r2SCAN+D4 predicts that lithium hydrogen sulfide (Ama2) (same cell size and shape as LiHSe) has a lowest optical phonon frequency at Γ (imaginary shown as negative) of 125.6 1/cm, a relative permittivity εr (electronic contribution, averaged over directions) of 2.777 and a directionally averaged long-wavelength refractive index of 1.667.
DFT (PBEsol) gives N1 O1 Ti6 (R3̄) a lowest optical phonon frequency at Γ (imaginary shown as negative) of 159.9 1/cm.
DFT (r2SCAN) gives FeIn (P6/mmm) a lowest optical phonon frequency at Γ (imaginary shown as negative) of 56.11 1/cm.
MACE-MPA-0 (machine-learned potential) predicts that Mo1 N2 Ti2 V1 (Imm2) (-2% axial strain in the [001] direction) has a lowest optical phonon frequency at Γ (imaginary shown as negative) of 145.6 1/cm.
rVV10 predicts that Pt1 S2 Se1 Sn1 (C2/m) has a lowest optical phonon frequency at Γ (imaginary shown as negative) of 26.03 1/cm.
DFT (r2SCAN) gives Ag1 Al2 Na1 S4 (I4̄) a lowest optical phonon frequency at Γ (imaginary shown as negative) of 59.83 1/cm.
PET-OMAD-S (machine-learned potential) predicts that Al1 B3 Ga1 N5 (R3m) (at 5 GPa) has a lowest optical phonon frequency at Γ (imaginary shown as negative) of 156.6 1/cm.
DFT (PBEsol) predicts that Rb3VTe4 (I-43m) has a lowest optical phonon frequency at Γ (imaginary shown as negative) of 37.20 1/cm and a refractive index difference ne − no of 0.000.
SevenNet-0 (machine-learned potential) gives NbZr2 (P6/mmm) a lowest optical phonon frequency at Γ (imaginary shown as negative) of -75.30 1/cm.
DFT (PBEsol) gives Ca3PbS4 (P4/mmm) (at 8 GPa) a lowest optical phonon frequency at Γ (imaginary shown as negative) of 47.25 1/cm.
WC gives LiRbTe (F-43m) a lowest optical phonon frequency at Γ (imaginary shown as negative) of 112.6 1/cm.
rVV10 predicts that S3 Se3 Sn2 Ti1 (P3m1) has a lowest optical phonon frequency at Γ (imaginary shown as negative) of -61.65 1/cm.